First-principles data

Task: estimate the r2SCAN+rVV10, harmonic, at constant volume result for Ag<sub>2</sub>SiTe<sub>3</sub> (No. 44).
Answer: harmonic heat capacity at 298 K by r2SCAN 142.8 J/(mol K)

Q: What does r²SCAN give for AgZn2Al6 (C2/c)?
A: The energy above hull is 125 meV/atom, the cohesive energy is 2.93 eV/atom, the states at Fermi level is 0.34 per eV per atom, the unenhanced Sommerfeld coefficient is 7.20 mJ/(mol K²) and the density is 4.52 g/cm³.